Within PBEsol, Mg2C (dimagnesium carbide) (space group #225) is found to have a polycrystalline longitudinal elastic wave velocity v_l of 9.072 km s⁻¹, a transverse acoustic velocity v_T in polycrystalline form of 5.763 km s⁻¹ and a Debye temperature Θ_D from the average sound velocity of 796.4 K.
WAlB (space group Cmcm) was studied in r2SCAN, where its relative increase in electrical resistivity with temperature at 300 K equals 0.41 % per K, its electrical resistivity at 77 K equals 2.4 uOhm cm, its lowest 8 nm nanowire resistivity among the three axes at 300 K equals 25 uOhm cm, its 300 K current-weighted mean free path of conduction electrons equals 13 nm, its Drude lifetime τ_D at T = 300 K equals 20 fs and its electronic contribution to the thermal conductivity at 300 K (Wiedemann–Franz law) equals 37 W m⁻¹ K⁻¹.
Within r2SCAN, Pd2Pt3Cu (space group C2/c) is found to have a R(450 nm) of 69 %, a R(550 nm) of 73 %, a R(633 nm) of 76 % and a R(650 nm) of 76 %.
SrCaZn2Cl8 (space group #82) (+1.8% [001]/[110] shear strain) was studied in DD-PBE0, where its computed direct band gap equals 7.356 eV.